DFT results

When Li2In2SiS6 (space group Cc) is calculated with r2SCAN+rVV10, the shear modulus G is 20 GPa and the elastic modulus (E) is 49 GPa.